Computed values

We ran derived from diffusion Monte Carlo on cohesion (with LDA's fixed nodes) and from the RPA on formation and cohesion (on r2SCAN's orbitals) on Ca₅Se₄S (No. 71) and found that its shortfall of the RPA's cohesive energy is 0.23 eV per atom. We ran derived from diffusion Monte Carlo on cohesion (with LDA's fixed nodes) and from the RPA on formation and cohesion (on r2SCAN's orbitals) on alpha-quartz SiO2 (P3221) and found that its shortfall of the RPA's cohesive energy is 0.32 eV per atom.